Computed values

C19H15NO4 (space group P-1, No. 2) / r²SCAN+rVV10 / mean net atomic charge of C from Bader analysis 0.26 e / mean net atomic charge of H from Bader analysis 0.08 e / mean net atomic charge of O from Bader analysis -1.20 e / mean net atomic charge of N from Bader analysis -1.27 e
HgCd2SeTe2 (space group Imm2, No. 44), lattice parameters set to Pb2HgSeTe2 values / HSE06 hybrid DFT / calculated band gap 0.0 eV
IrLa (space group P6_3/mmc, No. 194) / r2SCAN meta-GGA / density of states N(E) averaged over approximately EF ± 0.2 eV 0.351 states/eV per atom / mean Fermi speed 4.855 10⁵ m/s
GaMo4Se8 (space group R3m) / r2SCAN meta-GGA / calculated volume deformation potential of the minimum direct band gap 0.87 eV / normalized volume derivative of the magnetic moment, (V/M)(dM/dV) 0.57 / bulk modulus B 83.5 GPa
ZnNi6Cr (space group P4/mmm, No. 123) / r2SCAN meta-GGA / C11 277 GPa / C12 156 GPa / C13 156 GPa / C33 267 GPa / C44 129 GPa / C66 129 GPa
Al3Cu2IrHf3 (space group P-62m, No. 189) / r2SCAN meta-GGA / magnitude of e²qQ/h at the Cu site 16.8 MHz / highest ν_NQR(Cu) 8.38 MHz / EFG Vzz (Al) -1.22 ×10²¹ V/m² / (Vxx − Vyy)/Vzz at the Al site 0.58 / magnitude of e²qQ/h at the Al site 4.34 MHz / highest ν_NQR(Al) 1.23 MHz
perovskite GaYO3 / r2SCAN meta-GGA / bulk modulus 201 GPa
Cu2Ni2NbTi (space group P-3m1, No. 164) / RPA@r²SCAN / heat of formation -0.1 eV/atom
Zr2PTe (space group R3m, No. 160) / r2SCAN meta-GGA / ε2^inter(0.5 eV) 19 / ε2^inter(0.75 eV) 29 / ε2^inter(1 eV) 29 / ε2^inter(1.25 eV) 17 / ε2^inter(1.5 eV) 17 / ε2^inter(2 eV) 12
KPrO2 (space group R-3m) / r2SCAN meta-GGA / highest lattice vibrational frequency 496 1/cm / highest zone-center longitudinal optical phonon frequency 496 1/cm / mean phonon frequency 231 1/cm / Debye temperature from the mean lattice vibrational frequency 444 K / largest phonon band gap 0 1/cm / phonon zero-point energy EZP 43.0 meV/atom
Rb3P6N11 (space group P4_132, No. 213) / r²SCAN shifted to the HSE06 gap / direct-transition absorption onset at α = 10 × 10⁴ cm⁻¹ 6.61 eV / absorption coefficient at 589 nm from direct transitions 0.00 per μm / ideal solar cell efficiency for a 0.5 μm thick absorber with direct absorption only 0.0 %
orthorhombic calcium metagermanate perovskite, holes / HSE06+SOC / highest power factor normalised by the relaxation time at 300 K 19 ×10¹⁰ W/(m K² s) / highest power factor normalised by the relaxation time at 600 K 43 ×10¹⁰ W/(m K² s) / highest power factor normalised by the relaxation time at 900 K 51 ×10¹⁰ W/(m K² s)